DFT results

Ga7Al4As11 in Imm2 (light: lamp, lifetime: 1, gap: HSE06, bands: semilocal) was studied in AMSET (on r2SCAN's bands), where its electron mobility (μ_e) of the cell's absorber equals 2916.1 cm² V⁻¹ s⁻¹ and its hole mobility μ_p in the solar cell equals 262.6 cm² V⁻¹ s⁻¹.